DFT results

Formula, Space group, Functional, Result
Ge3AsTe4, Imm2, r²SCAN+rVV10, volume of the conventional unit cell (16 atoms) 417.0 Å³
ordered Hg0.5Cd0.5S0.5Te0.5, P3m1, PET-OMAD-S (machine-learned potential), volume of the conventional unit cell 118.0 Å³; number of atoms in the cell 4
LiCr(SeO3)2, P3, r²SCAN+U, volume of the conventional unit cell (30 atoms) 381.3 Å³; volume per atom 12.71 Å³
Tm3ScS6, R-3, r2SCAN meta-GGA, volume of the conventional unit cell (hexagonal axes) 724.5 Å³; number of formula units Z 3
tetragonal GeP, I4mm, DFT (PBEsol), volume of the conventional unit cell (4 atoms) 69.74 Å³; volume per atom 17.43 Å³
CoPtTi2Si4, Pm, vdW-DF-cx, volume of the conventional unit cell 113.9 Å³; number of formula units Z 1; volume per atom 14.24 Å³
Pt5CdP, P4/mmm, PET-OMat-S (machine-learned potential), volume of the conventional unit cell 112.6 Å³; number of formula units Z 1
K2Li2CuGaSe4, Ibam, HSE06 hybrid DFT, volume of the conventional unit cell (Z = 4) 950.0 Å³; volume per atom 23.75 Å³
Hf7O8N4, P-1, DFT (PBE), volume of the conventional unit cell 234.5 Å³; number of atoms in the cell 19
SnO2, I-4, r2SCAN meta-GGA, volume of the conventional unit cell 559.9 Å³; number of formula units Z 8
CuInTe2, I-42d, r²SCAN+D3(BJ)-ATM, volume of the conventional unit cell (16 atoms) 478.3 Å³; volume per atom 29.90 Å³
Cu3InS4, P-4m2, DFT (PBEsol), volume of the conventional unit cell (8 atoms) 149.9 Å³